Calculations on an Au(100)/SrSnO3(010) junction with r2SCAN+rVV10 (remark: this method failed a lab check: work of separation) yield a work of separation of 1.19 J/m².
With DFT (r2SCAN), we obtain for Ca3Cd4ZnO8 (space group C2/m) a VB1–VB2 splitting of 0.26 eV.